First-principles data

r2SCAN gives tetragonal Zr3NbCu2 in P4/mmm, No. 123 (remark: elastically unstable) an elastic constant C11 of 131 GPa, an elastic constant C12 of 142 GPa, an elastic constant C13 of 103 GPa, an elastic constant C33 of 140 GPa, an elastic constant C44 of 49.7 GPa and an elastic constant C66 of 37.4 GPa.
r2SCAN predicts that Pd6Cu2B in Fm-3m has an elastic constant C11 of 217 GPa, an elastic constant C12 of 147 GPa and an elastic constant C44 of 51.9 GPa.
r2SCAN predicts that orthorhombic Sr3Pd2P3 in Cmcm, No. 63 has an elastic constant C11 of 134 GPa, an elastic constant C12 of 40.4 GPa, an elastic constant C13 of 39.5 GPa, an elastic constant C22 of 114 GPa, an elastic constant C23 of 43.0 GPa and an elastic constant C33 of 118 GPa.
r2SCAN predicts that Zr3Ni2Ge4 in C2/m has an elastic constant C11 of 192 GPa, an elastic constant C12 of 136 GPa, an elastic constant C13 of 78.0 GPa, an elastic constant C22 of 238 GPa, an elastic constant C23 of 94.3 GPa and an elastic constant C33 of 266 GPa.
r2SCAN+rVV10 predicts that hexagonal W3MoSe4S4 in P-6m2, No. 187 has an elastic constant C11 of 225 GPa, an elastic constant C12 of 51.0 GPa, an elastic constant C13 of 10.6 GPa, an elastic constant C33 of 48.9 GPa and an elastic constant C44 of 15.9 GPa.
r2SCAN+rVV10 predicts that triclinic C18H14CuN8 in P-1, No. 2 has an elastic constant C44 of 1.1 GPa, an elastic constant C55 of 9.1 GPa, an elastic constant C66 of 4.2 GPa, an elastic constant C14 of 1.5 GPa, an elastic constant C15 of -3.4 GPa and an elastic constant C16 of -3.8 GPa.
r2SCAN predicts that T′-praseodymium cuprate in I4/mmm, No. 139 has an elastic constant C11 of 252 GPa, an elastic constant C12 of 152 GPa, an elastic constant C13 of 71.6 GPa, an elastic constant C33 of 235 GPa, an elastic constant C44 of 46.0 GPa and an elastic constant C66 of 121 GPa.
r2SCAN gives ZrTiN in C2/m an elastic constant C44 of 98.0 GPa, an elastic constant C55 of 63.3 GPa, an elastic constant C66 of 99.2 GPa, an elastic constant C25 of -6.7 GPa and an elastic constant C35 of -41.3 GPa.
r2SCAN predicts that orthorhombic NiCuAuZn in Pmmm, No. 47 has an elastic constant C44 of 94.3 GPa, an elastic constant C55 of 78.3 GPa and an elastic constant C66 of 85.7 GPa.
r2SCAN predicts that monoclinic KBiP2S6 in P2_1, No. 4 has an elastic constant C46 of 1.6 GPa.
r2SCAN predicts that MoPd6Zn in P4/mmm has an elastic constant C11 of 274 GPa, an elastic constant C12 of 157 GPa, an elastic constant C13 of 153 GPa, an elastic constant C33 of 258 GPa, an elastic constant C44 of 103 GPa and an elastic constant C66 of 109 GPa.
r2SCAN gives monoclinic Mg8Rh2Ga in C2/m, No. 12 an elastic constant C44 of 38.9 GPa, an elastic constant C55 of 15.3 GPa, an elastic constant C66 of 45.1 GPa, an elastic constant C15 of -18.1 GPa, an elastic constant C25 of 6.6 GPa and an elastic constant C35 of 4.6 GPa.
r2SCAN gives KSr3RhO6 in R-3c an elastic constant C11 of 152 GPa, an elastic constant C12 of 65.6 GPa, an elastic constant C13 of 47.5 GPa, an elastic constant C33 of 150 GPa, an elastic constant C44 of 47.8 GPa and an elastic constant C14 of -3.1 GPa.
r2SCAN gives rhombohedral chromium aluminium carbide (Cr2AlC) in R3m, No. 160 an elastic constant C11 of 347 GPa, an elastic constant C12 of 68.5 GPa, an elastic constant C13 of 84.8 GPa, an elastic constant C33 of 349 GPa, an elastic constant C44 of 123 GPa and an elastic constant C14 of -9.0 GPa.
r2SCAN gives monoclinic CsCO2N5 in C2/c, No. 15 an elastic constant C46 of 4.1 GPa.
r2SCAN predicts that Sr3Pt4In4 in Immm has an elastic constant C11 of 98.4 GPa, an elastic constant C12 of 88.4 GPa, an elastic constant C13 of 66.9 GPa, an elastic constant C22 of 96.9 GPa, an elastic constant C23 of 46.0 GPa and an elastic constant C33 of 129 GPa.
r2SCAN predicts that monoclinic Lu(CH3ON)2(HCO2)3 in C2, No. 5 has an elastic constant C44 of 14.5 GPa, an elastic constant C55 of 12.5 GPa, an elastic constant C66 of 23.9 GPa, an elastic constant C15 of 0.9 GPa, an elastic constant C25 of -0.4 GPa and an elastic constant C35 of -1.4 GPa.
r2SCAN gives trigonal zinc tantalate (ZnTa2O6) in P321, No. 150 an elastic constant C11 of 331 GPa, an elastic constant C12 of 152 GPa, an elastic constant C13 of 165 GPa, an elastic constant C33 of 346 GPa, an elastic constant C44 of 125 GPa and an elastic constant C14 of 4.1 GPa.
r2SCAN predicts that tetragonal Hf3Ni2Ru in P4/mmm, No. 123 has an elastic constant C11 of 292 GPa, an elastic constant C12 of 114 GPa, an elastic constant C13 of 127 GPa, an elastic constant C33 of 255 GPa, an elastic constant C44 of 46.9 GPa and an elastic constant C66 of 54.3 GPa.
r2SCAN predicts that orthorhombic LaFeCuAl5 in Imm2, No. 44 has an elastic constant C44 of 56.3 GPa, an elastic constant C55 of 64.3 GPa and an elastic constant C66 of 83.2 GPa.
r2SCAN predicts that monoclinic trizinc diarsenate (Zn3(AsO4)2) in P2_1/c, No. 14 has an elastic constant C11 of 183 GPa, an elastic constant C12 of 79.8 GPa, an elastic constant C13 of 60.1 GPa, an elastic constant C22 of 99.9 GPa, an elastic constant C23 of 44.4 GPa and an elastic constant C33 of 85.3 GPa.
r2SCAN predicts that orthorhombic MgPd2 in Pnma, No. 62 has an elastic constant C11 of 221 GPa, an elastic constant C12 of 104 GPa, an elastic constant C13 of 58.0 GPa, an elastic constant C22 of 172 GPa, an elastic constant C23 of 123 GPa and an elastic constant C33 of 191 GPa.
r2SCAN gives diboron trioxide-II an elastic constant C44 of 186 GPa, an elastic constant C55 of 137 GPa and an elastic constant C66 of 147 GPa.
r2SCAN+rVV10 predicts that triclinic C9H6S2 in P-1, No. 2 has an elastic constant C24 of -3.1 GPa, an elastic constant C25 of 0.3 GPa, an elastic constant C26 of 5.9 GPa, an elastic constant C34 of -4.4 GPa, an elastic constant C35 of 2.0 GPa and an elastic constant C36 of -1.4 GPa.